According to DFT-LDA, Cr3 Fe1 (Pm-3n) (remark: doubtful) has a K0 of 311 GPa. According to DFT (PBEsol), Ca1 La2 O1 Pt1 (P4/mmm) has a K0 of 83 GPa. According to r²SCAN+U, ZnNiF4 (P-1) has a K0 of 88 GPa. At the DFT (r2SCAN) level, pyrite-type PbO2 (Pa-3) shows a K0 of 161 GPa. Experimentally, PbO2 (III) has a bulk modulus of 223 GPa. At the DFT (r2SCAN) level, Ba1 Pd1 Si2 (Pmmn) shows a K0 of 66 GPa. At the PET-OMAD-S (machine-learned potential) level, TeO3 (R-3c) (at 2 GPa) shows a K0 of 100 GPa. At the r²SCAN+U+rVV10 level, CuSO4 (Pnma) shows a K0 of 80 GPa. According to DFT (r2SCAN), TaNb2In (Cmmm) has a K0 of 157 GPa. According to DFT (r2SCAN), Fe3Pt (Fm-3m) has a K0 of 198 GPa. According to DFT (r2SCAN), Bi2SbS (R-3m) has a K0 of 61 GPa. At the AFQMC, under hydrostatic pressure level, rock salt rubidium iodide (on the r2SCAN+rVV10 structure) (remark: in a supercell of 8 atoms, carried to the infinite crystal by the RPA) shows a K0 of 13 GPa. When it is measured, the bulk modulus is 10.5 GPa (rocksalt, 298 K, isothermal, from compiled compressibilities). According to PET-MAD-S 1.6 (machine-learned potential), Br1 Cl1 Cs1 Hg1 I1 (P21/m) has a K0 of 7 GPa. At the PET-OMat-S (machine-learned potential) level, B2 Cu3 Y1 (P6/mmm) shows a K0 of 143 GPa. According to DFT (r2SCAN), As1 Nd1 Pd1 (P63/mmc) has a K0 of 105 GPa. According to DFT (r2SCAN), fergusonite lutetium tantalate (C2/c) has a K0 of 174 GPa. According to r²SCAN+U, Ca1 F6 Mg1 Mn1 (P-31c) has a K0 of 83 GPa.